Crystal	Space group	Method	Remark	Magnetic moment [μB per atom]
hexagonal EuBe₃O₄	P6̄2c	r2SCAN meta-GGA	-	0.88
orthorhombic Cu₂Ga₂Se₃S	Fmm2	HSE06 hybrid DFT	-	0.00
orthorhombic GeTa₂O₇	F222	DFT (PBE)	-	0.00
Ba2FeBe3As4	P4/nmm	r2SCAN meta-GGA	-	0.00
monoclinic NaBiSn₂Te₄	C2/m	r2SCAN+rVV10	-	0.00
trigonal CdNi₂O₃	P3̄m1	r2SCAN+U	-	0.00
rhombohedral BC₂N	R3m	r2SCAN meta-GGA	-	0.00
monoclinic BaCuB₂O₅	C2	DFT (PBE)	-	0.00
tetragonal ThIr₂As₂	P4/nmm	DFT (PBE)	-	0.00
cubic CoBe₅	F4̄3m	r2SCAN meta-GGA	the magnetic order is undecided	0.02
tetragonal KZn₂As₄	I4/mmm	r2SCAN meta-GGA	-	0.00
trigonal AgAlS₂	P3m1	r2SCAN+rVV10	-	0.00
cubic HoLu₃	Pm3̄m	r2SCAN meta-GGA	4f moments left out; the magnetic order is undecided	0.00
cubic Ba₂EuTaO₆	Fm3̄m	r2SCAN meta-GGA	-	0.60
rocksalt CaSe	Fm3̄m	r2SCAN+rVV10	-	0.00
cubic Cs₂NaIrF₆	Fm3̄m	r2SCAN+rVV10	-	0.00
Ca5MgTi6O18	P3	r2SCAN meta-GGA	-	0.00
triclinic CoMn₂ReO₆	P1	r2SCAN+U	-	0.20
RbAuTe2	P4/mbm	r2SCAN+rVV10	-	0.00
orthorhombic Ca₂GeSi	Amm2	r2SCAN meta-GGA	-	0.00
triclinic Li₅Ti₃Ge₂B₅O₂₀	P1	r2SCAN meta-GGA	-	0.00
rhombohedral YOF	R3̄m	r2SCAN+D4	-	0.00
trigonal Ag₂TeI₆	P3̄1m	r2SCAN meta-GGA	-	0.00
NaThGeH	P-6m2	r2SCAN meta-GGA	-	0.00